Calculated properties

* Co17 La2 (R-3m): PBEsol, harmonic ratio of the lowest phonon gap's upper edge to its lower (1 if there is no gap) by PBEsol 1, zero-point energy by PBEsol 34.2 meV per atom, vibrational entropy at 298 K by PBEsol 581 J/(mol K)